Computed values

At the r2SCAN with HSE06's shift level, glassy Al0.64P0.25B0.11Ox (remark: a learned potential made the glass) shows a theoretical Tauc gap of 6.686 eV and a n (λ = 633 nm) of 1.578.
At the r2SCAN with HSE06's shift level, glassy B0.63Sr0.37Ox (remark: a learned potential made the glass) shows a theoretical Tauc gap of 6.405 eV and a n (λ = 633 nm) of 1.629.
According to r2SCAN with HSE06's shift, glassy BAlYOx (B:Al:Y = 55:26:19) (remark: a learned potential made the glass) has a theoretical Tauc gap of 6.859 eV and a n (λ = 633 nm) of 1.665.
According to r2SCAN with HSE06's shift, glassy Ti0.57Nb0.43Ox (remark: a learned potential made the glass) has a theoretical Tauc gap of 4.085 eV and a n (λ = 633 nm) of 2.316.
At the r2SCAN with HSE06's shift level, amorphous Ti83Nb17 oxide (remark: a learned potential made the glass) shows a theoretical Tauc gap of 3.992 eV and a n (λ = 633 nm) of 2.424.
At the r2SCAN with HSE06's shift level, glassy As0.31Ge0.28Se0.25Te0.16 (remark: a learned potential made the glass; this method failed a lab check: Tauc gap, between like materials) shows a theoretical Tauc gap of 0.809 eV.
At the r2SCAN with HSE06's shift level, amorphous La61Si30Hf9 oxynitride with 38% N (remark: a learned potential made the glass) shows a theoretical Tauc gap of 3.658 eV and a n (λ = 633 nm) of 2.172.
According to r2SCAN with HSE06's shift, glassy Se0.5Ge0.35Sb0.15 (remark: a learned potential made the glass; this method failed a lab check: Tauc gap, between like materials) has a theoretical Tauc gap of 0.698 eV.
According to r2SCAN with HSE06's shift, glassy silicon strontium zirconium oxynitride (Si0.5Sr0.32Zr0.18O0.929N0.5) (remark: a learned potential made the glass) has a theoretical Tauc gap of 3.940 eV and a n (λ = 633 nm) of 1.910.
At the r2SCAN with HSE06's shift level, glassy Hf0.54Si0.33Al0.13Ox (remark: a learned potential made the glass) shows a theoretical Tauc gap of 5.956 eV and a n (λ = 633 nm) of 1.798.
According to r2SCAN with HSE06's shift, glassy Al0.94Nb0.06Ox (remark: a learned potential made the glass) has a theoretical Tauc gap of 4.437 eV and a n (λ = 633 nm) of 1.718.
According to r2SCAN with HSE06's shift, amorphous Si66Ca34 oxynitride with 33% N (remark: a learned potential made the glass) has a theoretical Tauc gap of 5.282 eV and a n (λ = 633 nm) of 1.743.